Simulation summary

With DFT-r2SCAN, we obtain for the (410) surface of Mn3Pd4In (space group Pmma) a work function φ of 4.51 eV. With DFT-r2SCAN, we obtain for Hf5Te4 (space group #87) a volume of 24.2 A^3/atom. Calculations on amorphous Si72Y28 oxynitride with 54% N with r2SCAN+rVV10 (remark: a learned potential made the glass) yield a density (d) of 3.693 g cm⁻³, a Young modulus of 156.059 GPa, an average cation coordination of 4.732, an average bond length of 1.969 angstrom and an energy of formation from the elements of -2.161 eV/atom. With PBEsol with spin–orbit coupling, we obtain for CrB-type tantalum monoboride an a-axis resistivity at 300 K of 14 μΩ-cm, a b-axis resistivity at 300 K of 9.4 μΩ-cm and a resistivity ρc at T = 300 K of 9.4 μΩ-cm. In experiments on TaB (Cmcm), the resistivity is 100 μΩ cm (orthorhombic, 298 K) and the resistivity is 100 μΩ cm (rhombic). Calculations on Co5NiSe12 (space group #12) with r2SCAN+rVV10 yield a formation enthalpy of -0.31 eV/atom. Calculations on InHg2AgSe4 (space group #8) with DFT-r2SCAN yield a net magnetization of 0.00 μ_B/atom. With DFT-r2SCAN, we obtain for La3Rh6Ge5 (space group Pmmn) an unscreened plasma frequency of 2.53 eV, a root-mean-square Fermi velocity of 3.45 ×10⁵ m/s, a ρ0 × λ of 28.2 ×10⁻¹⁶ Ω m², an ωp,min of 2.08 eV, a highest plasma frequency ωp in any direction of 3.14 eV and a product of bulk resistivity and mean free path (ρ0λ) along the optimal axis of 19.4 ×10⁻¹⁶ Ω m². Calculations on a F atom occupying a Se lattice site in silicon diselenide (space group #14) (site 4e at 0.28 0.03 0.62) with r2SCAN+rVV10 with HSE06 band edges yield a (+/−) defect level above the top of the valence band of 1.85 eV and a (+/−) defect level below the bottom of the conduction band of 1.23 eV. With DFT-r2SCAN, we obtain for NiIr3O6 (space group P2/m) a bulk modulus B0 of 235 GPa. With r2SCAN with spin–orbit coupling, we obtain for Al2Ca3P4 (space group #15) an intrinsic σ/τ at 900 K of 0.00034 ×10¹⁸ per Ω m s. With DFT-r2SCAN, we obtain for Ca3P14 (space group #14) a distance to the convex hull of 40 meV per atom, an atomisation energy per atom of 3.66 eV/atom and a theoretical density of 2.38 g cm⁻³. With DFT-r2SCAN, we obtain for AuAg8Pt2 (space group #12) a partial DOS of Pt 5d states at EF per eV and Pt atom of 0.44, a partial DOS of Ag 4d states at EF per eV and Ag atom of 0.050 and a partial DOS of Au 5d states at EF per eV and Au atom of 0.053. Calculations on the (100) surface of Ac2MgHfS6 (space group P21/c) with r2SCAN+rVV10 yield a surface energy of 0.91 J/m2. With DFT-HSE06, we obtain for GaMnCs2S4 (space group #70) a calculated lowest direct bandgap of 1.11 eV. Calculations on melt-quenched amorphous Zr41Be23Ti14Cu12Ni10 with DFT-r2SCAN (remark: a learned potential made the glass; this method failed its lab check) yield a total thermal conductivity κ_tot at T = 300 K of 4.65 W/m·K, a κel(300 K) of 4.07 W/m·K and a κL(300 K) of 0.59 W/m·K. With r2SCAN+U, we obtain for GeVO5P (space group #2) a ratio of bulk to shear moduli (K/G) of 0.93, a longitudinal sound velocity vL of 5.14 km/s, a transverse elastic wave velocity vt of 3.41 km/s, an average sound velocity of 3.73 km/s, a Debye temperature θD of 479 K and a theoretical minimum κL of 1.2 W/m·K.